Simulation summary

Na5W14O44 (space group P-1) was studied in r2SCAN+U, where its spin polarisation of current equals 100 %.

Ce3Mg2Pt3Ga (space group Amm2) was studied in r2SCAN, where its spin polarisation of current equals -47 %.

Within r2SCAN, NaEuO2 (space group C2/c) is found to have a spin polarisation of current of 100 %.

Within r2SCAN, K3Li2F7 (space group P2/m) is found to have a spin polarisation of current of -100 %.